Calculated properties

* orthorhombic Ba₂CaF₆ [Immm, No. 71], (001)-oriented surface, half a layer of CaF₂ termination above 2 F, from the bulk band edges: HSE surface ionization energy 8.50 eV
* tetragonal ZrNbGa₆ [P4/mmm, No. 123]: r²SCAN volume 16.4 Å³/atom
* trigonal Al₃BP₃Sb [P3m1, No. 156], at 6 gigapascals: GGA-PBEsol lowest optical phonon at the zone centre (negative if imaginary) 33.34 cm⁻¹
* Hf2TaNbGe2 [Immm]: r²SCAN (remark: metallic, and in good metals electrons carry most of the heat) bulk over shear modulus 2.21, longitudinal sound speed 4.71 km/s, transverse sound speed 2.50 km/s, mean sound speed 2.80 km/s, Debye temperature 317 K, minimum lattice thermal conductivity 0.78 W/(m K)
* hexagonal perovskite RbMgH₃ [P6₃/mmc, No. 194], electrons in the conduction band: HSE06 + SOC highest power factor over relaxation time (300 K) 2.6 ×10¹⁰ W/(m K² s), highest power factor over relaxation time (600 K) 7.3 ×10¹⁰ W/(m K² s), highest power factor over relaxation time (900 K) 13 ×10¹⁰ W/(m K² s)
* orthorhombic K₂Au₂Se₃S [Amm2, No. 38], constrained to the Rb₂Au₂Se₃S lattice: r²SCAN lowest optical phonon at the zone centre (negative if imaginary) 14.31 cm⁻¹
* monoclinic Ti₄W₂Al₃C₃ [C2/c, No. 15]: r²SCAN bulk modulus 180 GPa
* Y2FeIn [P4/mmm]: r²SCAN interband ε2 (0.5 eV) 31, interband ε2 (0.75 eV) 27, interband ε2 (1 eV) 22, interband ε2 (1.25 eV) 15, interband ε2 (1.5 eV) 12, interband ε2 (2 eV) 16
* Pb2U3O11 [Cm]: r²SCAN energy of formation -2.82 eV/atom
* orthorhombic RhGeTe [Pbca, No. 61]: r²SCAN mean Bader basin volume (Rh) 17.7 Å³, mean Bader basin volume (Ge) 16.5 Å³, mean Bader basin volume (Te) 25.4 Å³
* Nb2O5 [P-1], at 16 GPa: LDA mean electron mass 1.27 m_e; vs observed: Nb2O5 (phase not stated) at ambient pressure: electron mass 3 m_e (density-of-states)
* Zr3Co11Cd2B2 [R-3m]: r²SCAN shear modulus 48 GPa, Young's modulus 132 GPa
* rock-salt VN [Fm-3m, No. 225]: r²SCAN Curie Weiss temperature -595 K
* orthorhombic Ti₂NbMo [Cmcm, No. 63]: r²SCAN elastic constant (C44) 53.1 GPa, elastic constant (C55) 6.7 GPa, elastic constant (C66) 57.4 GPa
* cubic K₂ThTeO₆ [Fm-3m, No. 225]: r²SCAN r2SCAN gap without the coupling 3.97 eV
* tetragonal Au₄SiSe₄ [I-42m, No. 121], temperature: 300: Boltzmann equation in r2SCAN+rVV10 mean lattice thermal conductivity at 300 K by the Boltzmann equation in r2SCAN 1.26 W/(m K), lattice thermal conductivity in its worst direction at 300 K by the Boltzmann equation in r2SCAN 0.76 W/(m K), ratio of the best direction's lattice thermal conductivity to the worst's at 300 K by the Boltzmann equation in r2SCAN 1.97, mean width of the phonons, as a share of their frequency, at 300 K by the Boltzmann equation in r2SCAN 2.82 %, share of the lattice thermal conductivity that is tunnelling between modes at 300 K by the Boltzmann equation in r2SCAN 6.90 %